First-principles data

LaIr2Ga2 (I4/mmm) by HSE06 -> density of states within about 0.2 eV of the Fermi level 0.365 states/eV per atom, shear modulus (Hill average) 65.91 GPa, Young's modulus (Hill average) 168.4 GPa, elastic constant C11 226.6 GPa, elastic constant C12 92.49 GPa, elastic constant C13 79.20 GPa
HfSe (P-6m2) by PBEsol -> density of states within about 0.2 eV of the Fermi level 0.091 states/eV per atom